crystal & symmetry & method & interband imaginary permittivity ε″ at 0.5 eV & interband imaginary permittivity ε″ at 0.75 eV & interband imaginary permittivity ε″ at 1 eV & interband imaginary permittivity ε″ at 1.25 eV & interband imaginary permittivity ε″ at 1.5 eV & interband imaginary permittivity ε″ at 2 eV \\
\hline
YNi4ZnSn2 & R-3m & r2SCAN & 73 & 41 & 25 & 20 & 16 & 13 \\
Sr3Ca12Mg & P4/mmm & r2SCAN & 45 & 20 & 17 & 15 & 9.2 & 3.7 \\
Mg5RhPd4 & P4/mmm & r2SCAN & 74 & 37 & 26 & 19 & 16 & 9.9 \\
PtInGe & R$\bar{3}$m, #166 & r2SCAN & 48 & 32 & 26 & 24 & 18 & 13 \\